Calculated properties

intermetallic CeZnIn [P63/mmc]
functional: DFT (PBEsol)
average volume per atom: 22.4 Å³/atom

lithium yttrium neptunium telluride Li3Y3NpTe8 [R-3m]
functional: r2SCAN+rVV10
average volume per atom: 30.3 Å³/atom

ordered LiBiTe0.5Se1.5 [R-3m]
functional: r2SCAN+rVV10
average volume per atom: 25.4 Å³/atom

hafnium titanium nitride Hf2TiN4 [Pnma]
functional: r2SCAN meta-GGA
average volume per atom: 11.4 Å³/atom

intermetallic Sr2InSn3 [Cm]
functional: r2SCAN meta-GGA
average volume per atom: 31.0 Å³/atom

ScV2Al4 [I4/mmm]
functional: SevenNet-0 (machine-learned potential)
average volume per atom: 16.3 Å³/atom

C11H11FO2 [P21]
functional: r2SCAN+rVV10
average volume per atom: 8.5 Å³/atom

cesium dysprosium uranium sulfide Cs2Dy2US6 [C2/m]
functional: r2SCAN+rVV10
average volume per atom: 31.1 Å³/atom

InAl2B2As5 [R3m]
functional: r2SCAN meta-GGA
average volume per atom: 20.2 Å³/atom

Ti4PdZn [P4/mmm]
functional: r2SCAN meta-GGA
average volume per atom: 16.0 Å³/atom

ordered W0.5Mo1.5Nb [Amm2]
functional: HSE06 hybrid DFT
average volume per atom: 16.2 Å³/atom

Sn3Se3S2Te [P1]
functional: r2SCAN+rVV10
average volume per atom: 26.5 Å³/atom

Ba2PdS [Imma]
functional: r2SCAN meta-GGA
average volume per atom: 33.6 Å³/atom

Ca2GeN2 [P42/mbc]
functional: r2SCAN meta-GGA
average volume per atom: 15.6 Å³/atom

intermetallic Au2AgZn [P4/mmm], at 12 GPa
functional: DFT (PBEsol)
average volume per atom: 15.0 Å³/atom

MnVRh2 [P4/mmm], 1 + 1 superlattice
functional: MACE-MPA-0 (machine-learned potential)
remark: not the ground state
average volume per atom: 14.2 Å³/atom

silver rhodium bromide Ag2RhBr6 [P-31m]
functional: r2SCAN+rVV10
average volume per atom: 26.5 Å³/atom

yttrium aluminum oxide Y3AlO6 [Cmc21]
functional: r2SCAN meta-GGA
average volume per atom: 13.0 Å³/atom

intermetallic FeNi2 [Cmcm]
functional: r2SCAN meta-GGA
average volume per atom: 11.0 Å³/atom

rubidium cadmium plutonium selenide Rb2CdPuSe4 [P2/m]
functional: r2SCAN+rVV10
average volume per atom: 29.8 Å³/atom

intermetallic CaCr4Au [P21/m]
functional: DFT (PBE)
average volume per atom: 16.4 Å³/atom

ordered GaSb0.75P0.25 [P-43m], -4.5% uniaxial strain along [111]
functional: r2SCAN meta-GGA
average volume per atom: 25.8 Å³/atom

intermetallic CaIn7 [Fm-3m]
functional: r2SCAN meta-GGA
average volume per atom: 26.2 Å³/atom

Tl2BiPuSe4 [P2/m]
functional: r2SCAN+rVV10
average volume per atom: 29.7 Å³/atom